CaSc2Co9 (R-3m, No. 166)
functional: r²SCAN+SOC
magnetic anisotropy constant: 3.06 MJ/m³
magnetic anisotropy energy: 0.35 meV per magnetic atom
magnetic anisotropy field: 8.3 T
magnetic hardness parameter: 2.12
bound on the energy product: 170 kJ/m³
spin magnetisation: 0.93 T

Lu2S2Te (Immm)
functional: rSCAN
hole mass (harmonic mean over directions): 0.334 m_e

Cmcm InPO4(011) on top of F-43m ZnS(100)
functional: r²SCAN+rVV10
work of separation: 1.28 J/m²
shortest distance across: 1.95 Å
interface dipole: -0.485 eV

CsTlSiSeS2 (C2/m, No. 12)
functional: r²SCAN+rVV10
energy of formation: -1.0 eV/atom